DFT results

Hg3O2Cl2 (P21/c); HSE06+SOC; electrical conductivity per relaxation time σ/τ of the undoped material at 900 K 0.0039 ×10¹⁸ per Ω m s
InFeCe3S7 (P63), evaluated at temperature T = 300 K; r²SCAN; median mean free path of heat carriers 16 nm; median vg (heat carriers) 2.0 km s⁻¹; median τ of heat-carrying phonons 7.0 ps
CsPbI2Cl (P4/mmm); r2SCAN+rVV10; distance to the convex hull 56 meV per atom; cohesive energy of the solid 2.97 eV per atom; ρ_calc 4.69 g cm⁻³; formation energy with SOC -1.298 eV per atom
Al2Zn15Ca2 (R-3m); r²SCAN; Vzz(Ca) 0.25 ×10²¹ V/m²; EFG asymmetry parameter η at the Ca site 0.00; modulus of the calcium nuclear quadrupole coupling e²Qq/h 0.243 MHz; max. NQR freq. (Ca) 0.052 MHz; Vzz(Al) -1.99 ×10²¹ V/m²; EFG asymmetry parameter η at the Al site 0.00
OsBi2SrO8 (Cmmm); r2SCAN shifted to the HSE06 gap; computed onset–gap separation (E_onset − E_gap) 0.27 eV; direct optical absorption onset E_onset at 10 μm⁻¹ 0.77 eV; ideal solar cell efficiency η (thickness L = 0.5 μm, direct absorption) 11.7 %
alpha-Ga4GeO8 (C2/m); r²SCAN; Pugh ratio (K/G) 2.13; longitudinal wave velocity 7.12 km s⁻¹; shear wave velocity 3.82 km s⁻¹; Debye sound velocity vD 4.27 km s⁻¹; θD 574 K; theoretical minimum κL 1.7 W/(m K)
Ru7U4As6 (Im-3m); r²SCAN; net magnetic moment μ 0.00 μB/atom
Rb2RhI6O18 (R-3); r²SCAN; computed minimum vertical gap between the valence and conduction bands 0.47 eV; computed Eg^SOC 0.43 eV
Sr4SSe3 (R-3m); r²SCAN; minimum optical phonon frequency ω_min at the Γ point (imaginary modes negative) 62.54 cm-1; lattice thermal conductivity at room temperature, averaged over x, y and z 7.697 W/(m K); lattice thermal conductivity perpendicular to the c axis at room temperature 7.960 W/(m K); lattice thermal conductivity κL along c at room temperature 7.170 W/(m K); direction-averaged lattice contribution to the thermal conductivity at room temperature with every element isotopically pure 7.940 W/(m K)
Ta2CSeS (P3m1); r2SCAN+rVV10; Fermi-level DOS including spin-orbit effects 0.19 per eV per atom
SrCaVF6 (P-31c); r2SCAN+U; V 3d electron count per atom (filled states) 3.4; vanadium 3d band centre (filled states only, valence band top at zero) -0.78 eV; F 2p electron count per atom (filled states) 5.8; fluorine 2p band centre (filled states only, valence band top at zero) -6.04 eV
wurtzite ZnS (P63mc); optB86b-vdW; unit cell dimension a 3.814 Å; unit-cell parameter c 6.264 Å [experimental value: a = 3.814, c = 6.258 Å (hexagonal)]
AuPd2Mg3Gd2La (Amm2); r²SCAN; N(EF) 0.69 per eV per atom
La2AsN (P2/c); r2SCAN+rVV10; Vzz(As) -3.18 ×10²¹ V/m²; EFG asymmetry parameter η at the As site 0.13; modulus of the arsenic nuclear quadrupole coupling e²Qq/h 23.9 MHz; max. NQR freq. (As) 12.0 MHz; Vzz(N) 1.97 ×10²¹ V/m²; EFG asymmetry parameter η at the N site 0.54
Hg4OTe3 (P3m1); MACE-MPA-0 (machine-learned potential); minimum optical phonon frequency ω_min at the Γ point (imaginary modes negative) -88.49 cm-1
VAlSr2O6 (Fm-3m); G0W0 with spin-orbit coupling; computed band-gap energy 2.70 eV
Nb4BTe5 (C2/m); r²SCAN; CIELAB lightness 70; CIELAB a* 0.00; yellowness (b*) 0.00; chroma C* 0.00
Pd2Co3La (Cmmm), ε_[010] = -1%, uniaxial; r2SCAN+rVV10; net magnetic moment μ 0.84 μB/atom
Sr4Pt9Al13 (P-6m2); r²SCAN; Fermi-level DOS including spin-orbit effects 0.43 per eV per atom
Sn2RuCoLa6 (I4/mmm); r²SCAN; interband ε2 at 3 eV 16; interband ε2 at 5 eV 7.1
UScCsSe5 (Cmcm); r2SCAN+rVV10; mean net atomic charge of Cs from Bader analysis 0.80 e; mean net atomic charge of Sc from Bader analysis 1.81 e; mean net atomic charge of U from Bader analysis 1.95 e; mean net atomic charge of Se from Bader analysis -0.91 e
Ir2RhTi3 (Cmmm); r²SCAN; average QTAIM atomic volume of Ti 9.1 Å³; average QTAIM atomic volume of Rh 19.1 Å³; average QTAIM atomic volume of Ir 21.2 Å³
SnAg4SiS2Te4 (Cm), ε_[010] = +1.2%, uniaxial; HSE06; computed lowest direct band-gap energy E_dir 1.099 eV; ΔE vs. the undeformed cell 0.715 meV per atom; σ (uniaxial, tension positive) 0.393 GPa
In2BiS4 (P4/nnc); r2SCAN+rVV10; Vzz(Bi) -89.3 ×10²¹ V/m²; EFG asymmetry parameter η at the Bi site 0.00; modulus of the bismuth nuclear quadrupole coupling e²Qq/h 911 MHz; max. NQR freq. (Bi) 152 MHz; Vzz(S) -5.45 ×10²¹ V/m²; EFG asymmetry parameter η at the S site 0.39
tetragonal trinickel phosphide (100) contact to tetragonal Cu2HgSiTe4(001); r2SCAN+rVV10 with HSE06 band edges (remark: this method failed a lab check: a barrier's change between two metals on one substrate); barrier height ΦBn 0.195 eV; barrier height ΦBp 0.498 eV
indium tellurate (In2TeO6) (Pnnm); r²SCAN; energy offset between the first and second valence bands 0.00 eV
GaAlN2 (Pmc21), Ga on Al's site, in the growth that favours it most; r2SCAN with HSE06 band edges; defect formation energy at mid-gap 0.09 eV
antiperovskite Mg3NAs (Pm-3m); PBEsol (remark: without LO-TO splitting); ω_max(Γ) 553 cm-1
ScVO4 (P21/c); r²SCAN (remark: has imaginary modes); phonon ω_min (imaginary modes negative) -346 cm-1; largest phonon frequency in the Brillouin zone 813 cm-1
TaNi4Pd (F-43m); r2SCAN+SOC; μ_orb of Ni (spins ∥ a) 0.010 Bohr magnetons
matlockite-type lead fluorobromide; r²SCAN; shear modulus 17 GPa; E 45 GPa
AlRu7 (Fm-3m); SevenNet-0 (machine-learned potential); modulus of rigidity (Hill average) 9.51 GPa; Hill Young's modulus EH 28.21 GPa; elastic stiffness coefficient c11 286.3 GPa; elastic stiffness coefficient c12 258.1 GPa; elastic stiffness coefficient c44 7.27 GPa; Poisson's ratio (Hill) 0.482